Crystal & Space group & System & Method & Remark & Result \\
\hline
Cu$_{2}$Si$_{2}$S$_{3}$O$_{3}$ & Pmm2 & - & rVV10 & - & heat of formation -1.1 eV per atom \\
Y6NiZn5 & Cmmm & - & r²SCAN & - & unscreened Drude plasma energy 3.35 eV; unscreened plasma energy (minimum over polarisation directions) 3.06 eV; position of the lowest plasmon resonance 12.76 eV; percentage of solar radiation absorbed by an opaque slab 47 %; visible light transmittance of a 10 nm film 29 %; energy width ΔE of the hyperbolic window 0.00 eV \\
C$_{30}$H$_{22}$N$_{8}$O$_{2}$ & P-1 & - & r2SCAN+rVV10 & - & heat of formation 0.0 eV per atom \\
a-(Al$_{2}$O$_{3}$)$_{0.385}$(SiO$_{2}$)$_{0.519}$(Ta$_{2}$O$_{5}$)$_{0.096}$ & - & - & r2SCAN+rVV10 & a learned potential made the glass & harmonic phonon specific heat at 500 K 0.751 J/(g K); harmonic phonon specific heat at 600 K 0.793 J/(g K) \\
NH4MnPO4·H2O & Pnma & - & HSE & - & calculated lowest direct bandgap 4.99 eV \\
CsRbAgSb & Ama2 & ε$_{biax}$ = +1.5% in the (001) plane & MN12-SX & - & calculated bandgap 1.2 eV \\
Pb2Cu(OH)2Cl3 & I41/acd & - & r2SCAN+rVV10 & - & DOS effective mass m$_{d}$* of the conduction band 0.79 m₀; effective density of states for electrons at room temperature 1.7e+19 per cm³; energy separation to the next conduction band 0.30 eV; effective mass (holes) 2.8 m₀; m$_{dh}$* 3.9 m₀; N$_{V}$ (300 K) 1.9e+20 per cm³ \\
Ag$_{2}$NiRhO$_{4}$ & P2/m & (11-1) facet, terminated by 2 O, with Ag$_{2}$NiRh beneath & r²SCAN & - & local magnetic moment of the topmost Ni atoms 0.84 Bohr magnetons \\